HSE06 run on Cs2SrTa2O7 (I4/mmm) finished: bulk modulus K at the HSE06 level = 50 GPa, shear modulus (HSE06) = 39 GPa, Young's modulus calculated with HSE06 = 93 GPa